Computed values

Sr₂HfPd₃Sb₄ (P4̄m2, no. 115) was studied in r2SCAN, where its colour CIELAB (L*) equals 68, its colour CIELAB (a*) equals 3, its colour CIELAB (b*) equals -1 and its colour CIELAB (C*) equals 3.
Within r2SCAN, Fe₂Pd₈Te (C2/m, no. 12) is found to have a formation energy of -0.17 eV per atom.
Ba₃Pt₄Bi₄ (Imm2, no. 44) was studied in r2SCAN+rVV10, where its density equals 10.62 g/cm³, its energy above competing phases equals 37 meV/atom, its cohesive energy equals 4.51 eV/atom and its states at Fermi level equals 0.39 per eV per atom.
UNi₄Zn (F4̄3m, no. 216) (+0.8% (001) biaxial strain) was studied in r2SCAN+SOC, where its volume equals 13.2 Å³ per atom.